Simulation summary

## VRhO3 (R-3c), random alloy
r2SCAN+U results
mean abs. μ_spin in V spheres: 1.47 μB

## LaV0.625Sc0.375O3 (P21/c), random-alloy phase
r2SCAN+U results
mean abs. μ_spin in V spheres: 1.49 μB